With r2SCAN meta-GGA, we obtain for hexagonal Ti5Zn (space group P-62m) an occupation n_3d per Ti atom of 3.0, a normalized first moment of the occupied Ti 3d projected density of states about E_F of -1.13 eV, an occupation n_3d per Zn atom of 9.9 and a normalized first moment of the occupied Zn 3d projected density of states about E_F of -6.91 eV. With r2SCAN meta-GGA, we obtain for monoclinic Y5Ga2 (space group C2/c) a g(E_F) of 0.44 per eV per atom. Calculations on tetragonal Fe3Ni12Ge (space group P4/mmm) with r2SCAN meta-GGA yield a d ln M/d ln V of 0.51 and a bulk modulus under hydrostatic loading of 211 GPa. With r²SCAN, against HSE06's band edges, we obtain for an Ir substitutional on Si in tetragonal Ge3Si (space group P-4m2) a donor ionisation energy (E_C − E_D) of 0.59 eV, an acceptor ionization energy of 0.59 eV and a trap depth of the deepest defect level, relative to the nearest band edge of 0.32 eV. With r2SCAN meta-GGA, we obtain for a La substitutional on Sr in tetragonal SrCoGa5 (space group P4/mmm) (1 in every 4 substituted) a cell parameter a of 4.293 angstrom, a c-axis length of 7.000 angstrom, an average distance from the dopant site to its 12 nearest neighbors of 3.085 angstrom and a relative variation of the volume per atom of -0.014 %. Calculations on FrAcPo2 (space group R-3m) with r²SCAN+rVV10 shifted to the HSE06 gap yield a refractive index in the long-wavelength limit of 2.50, an ion-clamped dielectric constant of 6.26, a 589 nm refractive index of 2.87, an optical birefringence (λ → ∞) of 0.087, a birefringence at a wavelength of 589 nm of 0.182 and an energy at which direct absorption first reaches 1 per micrometre of 2.43 eV. Calculations on monoclinic RbBeBr3 (space group C2/m) with r²SCAN+rVV10 yield an occupation n_4p per Rb atom of 6.0, a band center ε_4p − E_VBM of occupied Rb states of -9.10 eV, an occupation n_4p per Br atom of 5.4 and a band center ε_4p − E_VBM of occupied Br states of -1.30 eV. Calculations on hexagonal KCdCO3F (space group P-6m2) (at p = 3 GPa) with r2SCAN meta-GGA yield a CBM effective mass of 0.44 m₀. Calculations on Sc6AsO12 (space group R-3) with r2SCAN meta-GGA yield a cell volume per atom of 10.9 Å3/atom. With r²SCAN+U, we obtain for monoclinic NaTl2Cr3F12 (space group C2/m) a CBM effective mass of 6.10 m₀. With r2SCAN meta-GGA, we obtain for rhombohedral BaMg2Zn (space group R3m) a J_s of 0.032 T and a spin polarization ratio at the Fermi level of 55 %. Calculations on BaCo2V2O8 (space group I41/acd) (at 600 K) with r²SCAN+U yield a frequency ω at which the normalized cumulative κ_L reaches 50% of 50 cm-1 and a frequency ω at which the normalized cumulative κ_L reaches 90% of 234 cm-1. With r2SCAN meta-GGA, we obtain for chalcopyrite MgSnP2 a heat of formation of -0.41 eV/atom. With r²SCAN+rVV10, we obtain for monoclinic Na3La2SmS6 (space group C2/m) a heat of formation of -2.12 eV/atom. With HISS, we obtain for orthorhombic CuSn4 (space group Ccce) a density of electronic states g(E) within roughly 0.2 eV on either side of the Fermi level of 0.357 states/eV per atom. With r²SCAN+U, we obtain for triclinic NbVF6 (space group P-1) a C24 of 19.8 GPa, a C25 of -3.1 GPa, a C26 of -4.5 GPa, a C34 of -4.0 GPa, a C35 of -2.7 GPa and a C36 of -1.4 GPa. Calculations on tetragonal Ti4VRu5 (space group P4/mmm) with r2SCAN meta-GGA yield a d ln M/d ln V of 5.95 and a bulk modulus under hydrostatic loading of 232 GPa. Calculations on tetragonal BeZnSi2P4 (space group I-4) with r2SCAN meta-GGA yield a mean Bader charge on beryllium atoms of 1.61 e, a mean Bader charge on zinc atoms of 0.64 e, a mean Bader charge on silicon atoms of 2.13 e and a mean Bader charge on phosphorus atoms of -1.63 e. With r2SCAN meta-GGA, we obtain for the cubic Zr6AuBi(110) surface (space group Pm-3) (top layer half a plane of AuBi, then 2 Zr) a mean tensile surface stress (τ_11 + τ_22)/2 of 1.6 N/m. Calculations on rhombohedral LuBr3 (space group R-3) with r²SCAN+rVV10 shifted to the HSE06 gap yield a refractive index in the long-wavelength limit of 1.89, an ion-clamped dielectric constant of 3.58, a 589 nm refractive index of 1.94, an optical birefringence (λ → ∞) of 0.027, a birefringence at a wavelength of 589 nm of 0.030 and an Abbe number of 30. Calculations on monoclinic K4LaNb5O15 (space group C2/m) with r2SCAN meta-GGA yield a cell volume per atom of 12.9 Å3/atom. Calculations on Zr6BN4 (space group C2/m) with r2SCAN meta-GGA yield a heat of formation of -1.62 eV/atom. With rVV10, we obtain for In2Ga2STe3 (space group P3m1) (+3% biaxial strain in the (0001) plane) an elastic strain energy of 11.68 meV/atom and an average in-plane stress (σ_xx + σ_yy)/2 (tensile > 0) of 1.852 GPa. Calculations on tetragonal Rb2NbSCl5 (space group I4mm) with r²SCAN+rVV10 shifted to the HSE06 gap yield an energy at which direct absorption first reaches 1 per micrometre of 3.44 eV, a calculated offset of the absorption onset above the band gap of 0.55 eV, an energy at which direct absorption first reaches 10 per micrometre of 3.67 eV, a direct-transition absorption coefficient α(589 nm) of 0.00 per μm and a limiting efficiency of a 0.5-micrometre-thick solar cell based on the direct absorption spectrum of 1.9 %. With HSE06 hybrid DFT, we obtain for tetragonal Zr3SiO8 (space group I-42m) a calculated energy gap of 5.66 eV. Calculations on the 193Ir Mössbauer spectrum of SrBi2IrO6 (space group P21/c) with r2SCAN meta-GGA yield an Ir isomer shift relative to Ir metal of -0.97 mm/s. Calculations on the tetragonal CaTiIr2Ge(100) surface (space group I-4m2) (film thickness 4.0 Å) with HSE12s yield a calculated energy gap of 0.00 eV. With r²SCAN+rVV10, we obtain for monoclinic ZnCrP2S6 (space group P21) a cell volume per atom of 19.9 Å3/atom. Calculations on CdZn4Se3Te2 (space group Imm2) with GGA-PBEsol (remark: doubtful) yield a mean high-frequency relative permittivity of 8.395, a directionally averaged lattice thermal conductivity κ_L at 300 K of 5.705 W/m-K, a Tr(κ_L)/3 at 300 K with zero isotopic mass variance of 5.849 W/m-K and a directionally averaged long-wavelength refractive index of 2.897. With GGA-PBEsol, we obtain for Ba2SeH2 (space group P-3m1) (at 2 GPa) a calculated minimum vertical band gap of 2.020 eV. With r²SCAN+U+rVV10, we obtain for monoclinic V3SBr4Cl3 (space group Cm) a hull distance of 34 meV/atom and a theoretical density of 3.83 g cm⁻³. With mBEEF, we obtain for cubic MgYAuAg (space group F-43m) a density of electronic states g(E) within roughly 0.2 eV on either side of the Fermi level of 0.559 states/eV per atom and an average electron speed at the Fermi level of 6.592 10⁵ m/s.